1. GaN covered by a-Pr$_{0.8}$Be$_{0.2}$O$_{0.85}$N$_{0.37}$: dielectric-dependent PBE0 (remark: a learned potential made the glass; 4f levels left out) calculated E$_{g}$,ins 3.216 eV
2. ML WSe$_{2}$ covered by a-Y$_{0.7}$Nd$_{0.3}$O$_{1.5}$: dielectric-dependent PBE0 (remark: a learned potential made the glass; this method failed its lab check; 4f levels left out) calculated E$_{g}$,ins 5.317 eV